First-principles data

r2SCAN+rVV10 run on GaC₃H₇S₂ (space group P1̄, No. 2) finished: ΔE_hull = 113 meV per atom, crystal binding energy relative to isolated atoms = 3.96 eV/atom, density = 2.04 g/cm³
DFT-r2SCAN run on LaPd2In2 (space group I4/mmm) finished: interband contribution to ε2 at 3 eV = 9.1, interband contribution to ε2 at 5 eV = 5.5
r2SCAN+rVV10 run on B₂Fr₂S₅ (space group Cmcm, No. 63) finished: hole effective mass along b = 0.93 m_0, hole mass along the a-axis = 1.3 m_0, c-axis hole mass mh,c = 5.2 m_0
DFT-HSE06 run on In₃NP₂ (space group Imm2, No. 44) finished: theoretical VBM–CBM gap = 0.27 eV
DFT-PBEsol run on Co6NiPd (space group Pm), Pm order with 56% unlike pairs finished: magnetic moment per atom = 1.37 μB per atom
r2SCAN+rVV10 run on CsGaTe₂ (cesium gallium telluride) (space group C2/c, No. 15) finished: formation energy = -0.87 eV/atom
DFT-r2SCAN run on HfTiN (hafnium titanium nitride) (space group Cmmm, No. 65) finished: stiffness coefficient c44 = 159 GPa, stiffness coefficient c55 = 134 GPa, stiffness coefficient c66 = 44.3 GPa
PBE0 run on alpha-Cd₃P₂ (space group P4₂/nmc, No. 137) finished: formation energy = -0.14 eV/atom [measured: formation enthalpy -27.4 kcal/mol, or -0.238 eV/atom (298 K)]
DFT-r2SCAN run on intermetallic Mg₂In (space group P6̄2m, No. 189) finished: Eliashberg coupling constant λ = 0.41, share of the total EPC constant due to the three lowest-frequency phonon branches = 35 %, critical temperature for superconductivity = 0.21 K, anisotropic superconducting transition temperature = 0.23 K, McMillan Tc = 0.26 K, Allen-Dynes superconducting critical temperature = 0.27 K [measured: superconducting temperature 3.2 K]
DFT-r2SCAN run on Ba3Sn4Ge2 (space group C2/m) finished: density of states at the Fermi level = 0.030 per eV per atom
DFT-r2SCAN run on ordered Mg₀.₅Zn₀.₅O (space group P4̄m2, No. 115), (100) face, 4.9 Å film finished: CBM depth below vacuum = 3.24 eV
DFT-r2SCAN run on Al₅As₃Se₃ (space group Pmm2, No. 25) finished: compression modulus = 53 GPa
DFT-r2SCAN run on SrO₃ (strontium oxide) (space group Aea2, No. 41), at 300 K finished: volumetric heat capacity at constant volume = 2.30 MJ/(m³ K)
r2SCAN with HSE06 band edges run on ordered AgAlTe₀.₅S₁.₅ (space group C2, No. 5), Ni substituting for Al (Ni_Al) (remark: further charges may be stable) finished: photoluminescence linewidth at 300 K for recombination of a conduction-band electron with the defect in charge state 0 = 0.26 eV
DFT-r2SCAN run on intermetallic Zr₂Rh₂In₃ (space group C2/m, No. 12) finished: cell volume per atom = 19.9 Å³ per atom
r2SCAN+rVV10 with HSE06 band edges run on BiS₂ (bismuth sulfide) (space group C2/m, No. 12), Cl substituting for S (Cl_S), site 4i at 0.16 0 0.84 finished: emission linewidth at 300 K for hole capture by the -1 charge state = 0.38 eV
DFT-r2SCAN run on MgZrP₂ (magnesium zirconium phosphide) (space group R3̄m, No. 166) finished: theoretical VBM–CBM gap = 0.00 eV
SevenNet-0+D3(BJ) (machine-learned potential) run on Sn₃ZnO₄ (tin zinc oxide) (space group Amm2, No. 38), two-dimensional crystal, 2 layers finished: cleaving energy = 0.40 J m⁻²
DFT-r2SCAN run on Nb5Si3B (space group P63/mcm) finished: mean Bader charge on niobium atoms = 0.98 e, mean Bader charge on silicon atoms = -1.20 e, mean Bader charge on boron atoms = -1.30 e
r2SCAN+U run on CeMnNaO₆W (space group R3m, No. 160) finished: formation energy = -2.56 eV/atom
DFT-r2SCAN run on Ba2MgPtO6 (space group Fm-3m) finished: main component Vzz of the EFG tensor at Ba = 0.00 ×10²¹ V/m², main component Vzz of the EFG tensor at Mg = 0.00 ×10²¹ V/m², main component Vzz of the EFG tensor at Pt = 0.00 ×10²¹ V/m², main component Vzz of the EFG tensor at O = 11.1 ×10²¹ V/m², asymmetry parameter η of the O EFG tensor = 0.00, O quadrupolar coupling constant CQ (absolute value) = 6.85 MHz
r2SCAN shifted to the HSE06 gap run on BaMnS₃ (barium manganese sulfide) (space group Pnma, No. 62) finished: theoretical absorption onset relative to the band gap = 0.21 eV, direct-transition absorption onset at α = 10 × 10⁴ cm⁻¹ = 1.76 eV, α at 589 nm (direct transitions only) = 18 per μm, η_max of an ideal 0.5 μm thick solar cell (direct transitions only) = 26.5 %
DFT-r2SCAN run on KThCu₂P₂ (potassium thorium copper phosphide) (space group P3̄m1, No. 164) finished: main component Vzz of the EFG tensor at K = -2.22 ×10²¹ V/m², asymmetry parameter η of the K EFG tensor = 0.00, K quadrupolar coupling constant CQ (absolute value) = 3.24 MHz, K NQR frequency ν_NQR (highest line) = 1.62 MHz, main component Vzz of the EFG tensor at Th = 3.21 ×10²¹ V/m², asymmetry parameter η of the Th EFG tensor = 0.00
RPA+ on r2SCAN's orbitals run on InP (indium phosphide), Cᵢ migration, q = +2 finished: migration energy barrier for 3D percolation = 1.30 eV
r2SCAN+U run on K3Zn2FeF9 (space group C2/m) finished: shortest Zn–F bond length = 2.01 Å, shortest Fe–F bond length = 2.05 Å, shortest K–F bond length = 2.85 Å
DFT-r2SCAN run on NdDyC₄ (neodymium dysprosium carbide) (space group C2/m, No. 12) finished: compression modulus = 116 GPa
DFT-r2SCAN run on Sc₃SiTe₂ (space group P3̄m1, No. 164) finished: density = 4.82 g/cm³, decomposition energy (negative if stable) = 42 meV per atom, crystal binding energy relative to isolated atoms = 4.71 eV/atom, N(EF) = 0.40 per eV per atom
DFT-r2SCAN run on PtBe (space group Pm-3m) finished: Pt-5d N(EF) per eV per Pt atom = 0.50
DFT-r2SCAN run on V5Ni (space group Cmmm), at 6 GPa finished: lowest ω_opt(Γ) (< 0 if imaginary) = 148.5 cm^-1
DFT-r2SCAN run on cubic CTi₂ finished: centroid of the Ti-projected phonon DOS = 270 cm^-1, centroid of the C-projected phonon DOS = 599 cm^-1
DFT-PBEsol run on Sc3Hf2AlRh6 (space group Immm), -2.4% biaxial strain in the (010) plane finished: lowest ω_opt(Γ) (< 0 if imaginary) = 92.82 cm^-1
GW (G₀W₀@PBEsol) run on CuInHf₂O₆ (copper indium hafnium oxide) (space group R3, No. 146) finished: theoretical minimum direct band gap = 2.480 eV